Crystal & Symmetry & Functional & EFG tensor eigenvalue V_zz for Sr [×10²¹ V/m²] & Asymmetry parameter of the electric field gradient at Sr & Magnitude of C_Q(Sr) [MHz] & Highest-frequency Sr NQR line [MHz] & EFG tensor eigenvalue V_zz for Ca [×10²¹ V/m²] & Asymmetry parameter of the electric field gradient at Ca \\
\hline
RhCa2SrO6 & P2_1/c & r2SCAN meta-GGA & -8.71 & 0.37 & 64.2 & 10.6 & 3.28 & 0.91 \\